{"formula": "Ti4NbMo3Fe4", "sg": "P2/m", "xc": "MACE-MPA-0 (machine-learned potential)", "unit-cell volume [Å³]": 180.1, "number of formula units Z": 1}
{"formula": "Ag16Cd7PdS8Se24Si8", "sg": "Cm, No. 8", "xc": "HSEsol", "unit cell volume [Å³]": 3037, "number of formula units Z": 2}
{"formula": "cubic CaGeO3 perovskite", "xc": "MACE-MPA-0 (machine-learned potential)", "cell volume (Z = 1) [Å³]": 54.31}
{"formula": "Hf2Nb5Co", "sg": "P4/mmm", "xc": "r2SCAN", "volume of the unit cell (8 atoms) [Å³]": 143.7}
{"formula": "Sc-Ir-Zn compound Sc3Ir4Zn", "sg": "P4/mmm, No. 123", "xc": "r2SCAN", "conventional cell volume [Å³]": 126.2, "number of formula units Z": 1}
{"formula": "O6SrTeZr", "sg": "P312, No. 149", "xc": "MACE-MPA-0 (machine-learned potential)", "unit cell volume [Å³]": 140.2, "number of formula units Z": 1, "volume per atom [Å³]": 15.58}
{"formula": "strontium lanthanum iron oxide Sr2LaFeO6", "sg": "Fm-3m, No. 225", "xc": "r2SCAN", "remark": "not the ground state", "unit cell volume [Å³]": 564.9, "number of formula units Z": 4}
{"formula": "Sr2YMn3O8", "sg": "P4/mmm", "xc": "r2SCAN+U", "unit-cell volume (14 atoms) [Å³]": 171.1, "volume per atom [Å³]": 12.22}
{"formula": "Mn-Ni-Rh-Pd compound Mn5NiRhPd", "sg": "Immm, No. 71", "xc": "r2SCAN", "unit cell volume [Å³]": 225.1, "number of atoms in the cell": 16}
{"formula": "Ba23GeSb8(BO3)8", "sg": "P3m1", "xc": "r2SCAN", "unit cell volume (64 atoms) [Å³]": 1589, "volume per atom [Å³]": 24.83}
{"formula": "linnaeite (Co3S4)", "xc": "PET-OMat (a learned potential that was trained on PBE), at its own relaxed structure and not DFT's", "volume of the conventional unit cell (56 atoms) [Å³]": 800.8}
{"formula": "Mg2N4SiSn", "sg": "Pc, No. 7", "xc": "PET-OMat-S (machine-learned potential)", "volume of the conventional unit cell [Å³]": 200.4, "number of formula units Z": 2, "volume per atom [Å³]": 12.52}
{"formula": "As4Ga3In2P", "sg": "R3m, No. 160", "xc": "r2SCAN", "volume of the conventional unit cell (hexagonal axes) [Å³]": 734.4, "number of formula units Z": 3, "volume per atom [Å³]": 24.48}
{"formula": "Mn4AlSn2Sb2", "sg": "P2/m", "xc": "r2SCAN", "conventional cell volume [Å³]": 369.2, "number of atoms in the cell": 18}
{"formula": "lithium titanium molybdenum oxide Li2TiMoO6", "sg": "P4/mmm, No. 123", "xc": "PBEsol+U", "unit-cell volume (10 atoms) [Å³]": 113.9, "volume per atom [Å³]": 11.39}
{"formula": "calcium zirconium carbide CaZr5C3", "sg": "P-3m1, No. 164", "xc": "r2SCAN", "unit cell volume (72 atoms) [Å³]": 1315}
{"formula": "1:2 ordered perovskite Ba3CoO9Ta2", "xc": "r2SCAN+U", "cell volume [Å³]": 206.1, "number of atoms in the cell": 15, "volume per atom [Å³]": 13.74}
{"formula": "L12 CdPt3", "xc": "rev-vdW-DF2", "conventional cell volume (Z = 1) [Å³]": 65.33}
{"formula": "calcium iron oxide Ca5Fe6O14", "sg": "R-3, No. 148", "xc": "r2SCAN", "unit cell volume (hexagonal axes) [Å³]": 1033, "number of formula units Z": 3, "volume per atom [Å³]": 13.77}
{"formula": "K-Li-Sc-Bi compound K2LiScBi2", "sg": "Ibam, No. 72", "xc": "PBE", "cell volume V (Z = 4) [Å³]": 834.7}
{"formula": "AuRbS2Se", "sg": "C2/c, No. 15", "xc": "HSE06", "cell volume (Z = 4) [Å³]": 635.1}
{"formula": "potassium gold telluride KAuTe5", "sg": "Ibam, No. 72", "xc": "PBE", "unit-cell volume (Z = 8) [Å³]": 2226}
{"formula": "chromium silicide Cr3Si", "sg": "Pm-3n, No. 223", "xc": "optB88-vdW", "cell volume (Z = 2) [Å³]": 91.32, "volume per atom [Å³]": 11.41}
{"formula": "hafnium sulfide HfS3", "sg": "P21/m, No. 11", "xc": "PET-MAD-S 1.6+D3(BJ) (machine-learned potential)", "unit cell volume [Å³]": 162.6, "number of atoms in the cell": 8, "volume per atom [Å³]": 20.33}